{"formula": "AgCu₂NbSe₄", "sg": "P4̄2m", "case": "Nb-on-Cu antisite defect (Nb_Cu)", "xc": "r2SCAN+rVV10 with HSE06 band edges", "unpaired electrons (charge +2)": 0.00, "unpaired electrons (charge +1)": 1, "unpaired electrons (charge -1)": 1}
{"formula": "Ba2LaCu2NbO8", "sg": "I4/mcm", "xc": "hybrid DFT (HSE06)", "calculated band gap [eV]": 2.5}